Calculated properties

We ran r2SCAN on monoclinic As4Ca2HfNb (P2/m) and found that its centroid of the occupied As 4p PDOS (EF = 0) is -2.95 eV.
When tetragonal AsLa2Ni4P3 (P-4m2) is calculated with r2SCAN, the centroid of the occupied As 4s PDOS (EF = 0) is -11.67 eV, the 4p-projected electron count per As site in the occupied bands is 3.5, the centroid of the occupied As 4p PDOS (EF = 0) is -4.46 eV, the 3p-projected electron count per P site in the occupied bands is 3.7 and the centroid of the occupied P 3p PDOS (EF = 0) is -4.18 eV.
We ran r2SCAN on Tb2Fe2Si2C (C2/m) and found that its centroid of the occupied C 2p PDOS (EF = 0) is -3.72 eV.
When Y6GaS5 (C2/m) is calculated with r2SCAN, the centroid of the occupied S 3p PDOS (EF = 0) is -5.29 eV.
We ran r2SCAN on orthorhombic CCo2GaY (Cmcm) and found that its centroid of the occupied Ga 4p PDOS (EF = 0) is -2.88 eV, its 2p-projected electron count per C site in the occupied bands is 3.2 and its centroid of the occupied C 2p PDOS (EF = 0) is -4.04 eV.
We ran r²SCAN+rVV10 on rhombohedral silver indium diselenide (AgInSe2) (R3m) and found that its centroid of the occupied Se 4p PDOS (EF = 0) is -3.62 eV.
We ran r²SCAN+rVV10 on monoclinic K2NpPd2Se4 (C2/m) and found that its centroid of the occupied Np 5f PDOS (EF = 0) is -0.95 eV, its 4p-projected electron count per Se site in the occupied bands is 4.6 and its centroid of the occupied Se 4p PDOS (EF = 0) is -2.94 eV.
We ran r²SCAN+U+rVV10 on trigonal Br6Cr2Tl (P-31m) and found that its centroid of the occupied Br 4p PDOS (EF = 0) is -3.63 eV.